First-principles data

When Al5Mn (space group P-62m, No. 189) is calculated with DFT-r2SCAN, the elastic constant C11 is 167 GPa, the elastic constant C12 is 49.3 GPa, the elastic constant C13 is 23.2 GPa, the elastic constant C33 is 181 GPa and the elastic constant C44 is 48.1 GPa.
We ran r²SCAN+rVV10 on Fm-3m Al(100) on I4/mmm WSi2(001) and found that its work of separation W_sep is 2.58 J m-2, its minimum distance across the interface d_min is 2.42 Å and its contact potential difference Φ(Al) − Φ(WSi2) is -0.278 eV.
We ran rev-vdW-DF2 on La4ON2 (space group R-3m) and found that its theoretical density is 6.82 g/cm³, its decomposition energy ΔE_d (compound minus competing phases) is 27 meV atom⁻¹ and its density of states at the Fermi level is 0.71 per eV per atom.
We ran r²SCAN+rVV10 on MgSr3O (space group Pm-3m, No. 221) and found that its shear modulus of elasticity is 19.4 GPa, its E is 49.0 GPa, its transverse contraction ratio is 0.26, its theoretical density is 3.42 g/cm³, its B is 34.6 GPa and its universal anisotropy is 1.7.
We ran r²SCAN+rVV10 on MgSrTl2Cl6 (space group R-3, No. 148) and found that its electron eff. mass (ab plane) is 1.1 m0 and its effective mass of electrons along the crystallographic c axis is 0.54 m0.
We ran DFT-r2SCAN on a small hole polaron in Ca4SrP8 (space group C2/m, No. 12) (remark: no self-trapped carrier was found) and found that its self-trapping energy E_ST is 0.00 eV.
When PaRb2CsO4 (space group C2/m, No. 12) is calculated with DFT-HSE06, the theoretical min. direct gap is 4.28 eV, the theoretical band-gap energy (incl. SOC) is 4.09 eV and the theoretical E_g^dir (with SOC) is 4.14 eV.
When InNa3Rb2O4 (space group Pnnm, No. 58) is calculated with DFT-r2SCAN, the density of states effective mass for electrons is 0.37 m0, the effective conduction band density of states (300 K) is 5.7e+18 cm^-3, the energy of the next conduction band above the lowest one is 1.59 eV, the hole effective mass m_h* is 6.0 m0, the density of states effective mass of holes is 13 m0 and the valence band effective density of states N_v at 300 K is 1.1e+21 cm^-3.
When AlSc2N (space group P63/mmc, No. 194) is calculated with DFT-r2SCAN, the principal component of the electric field gradient at the scandium site is 0.65 ×10²¹ V/m², the electric field gradient asymmetry η at the scandium nucleus is 0.00, the unsigned quadrupole coupling constant (QCC) of Sc is 3.47 MHz, the highest ν_NQR(Sc) is 0.743 MHz, the principal component of the electric field gradient at the aluminum site is -5.48 ×10²¹ V/m² and the electric field gradient asymmetry η at the aluminum nucleus is 0.00.
When ErKP2S7 (space group P21/c, No. 14) is calculated with DFT-r2SCAN, the density of states effective mass for electrons is 5.6 m0, the effective conduction band density of states (300 K) is 3.3e+20 cm^-3, the energy of the next conduction band above the lowest one is 0.00 eV, the hole effective mass m_h* is 4.1 m0, the density of states effective mass of holes is 5.5 m0 and the valence band effective density of states N_v at 300 K is 3.2e+20 cm^-3.
When Ta2Hf2C3 (space group C2/m, No. 12) is calculated with DFT-r2SCAN, the elastic constant C44 is 129 GPa, the elastic constant C55 is 130 GPa, the elastic constant C66 is 152 GPa, the elastic constant C15 is -3.3 GPa, the elastic constant C25 is -25.2 GPa and the elastic constant C35 is 25.2 GPa.
When MnPuGe (space group P63/mmc, No. 194) is calculated with DFT-r2SCAN, the μ_Pu is 4.96 μB, the μ_Mn is -3.83 μB and the μ_Ge is -0.07 μB.